{"formula": "K2TeO3 (potassium tellurite)", "sg": "P-3", "xc": "r2SCAN meta-GGA", "cell volume [Å³]": 241.6, "number of atoms in the cell": 12, "volume per atom [Å³]": 20.13}
{"formula": "Pb3PtSe3Te", "sg": "P4/mmm", "xc": "RPBE", "unit cell volume [Å³]": 236.9, "number of formula units Z": 1}
{"formula": "Cs3CoO6", "sg": "C2/m", "xc": "r²SCAN+U", "cell volume V (Z = 4) [Å³]": 893.2, "volume per atom [Å³]": 22.33}
{"formula": "Y3Tl3S3TeSe2", "sg": "Cm", "xc": "GGA-PBEsol", "unit cell volume (24 atoms) [Å³]": 654.6, "volume per atom [Å³]": 27.27}